We ran hybrid DFT (HSE06) on a neutral C interstitial in Mg6ZnGa (C2/m) (32-atom cell) and found that its electronic density of states near the Fermi level (within about 0.4 eV) is 0.326 states/eV per atom.